DFT results

Formula & Space group & Method & Result \\
\hline
NiHg$_7$Cs$_8$H$_8$F$_{48}$ & Cm & DFT-r2SCAN & density ρ 4.88 g/cm³; ΔE vs. competing phases 7 meV per atom; cohesive energy per atom 2.78 eV per atom \\
SrAlF5 & P21/c & r2SCAN+rVV10 & calculated E$_{gap}$ 8.42 eV \\